Calculated properties

compound  symmetry  method  result
Nb3V8Mo  P3m1  r2SCAN  imaginary dielectric function ε2 (interband only) at 3 eV 20; imaginary dielectric function ε2 (interband only) at 5 eV 12
ZrMn6Ge5Sb  No. 187  r2SCAN  Zr 4d orbital occupancy per atom 3.2; occupied Zr 4d band center relative to the Fermi level -2.59 eV; Mn 3d orbital occupancy per atom 5.9; occupied Mn 3d band center relative to the Fermi level -2.35 eV; Ge 4s orbital occupancy per atom 1.5; occupied Ge 4s band center relative to the Fermi level -9.18 eV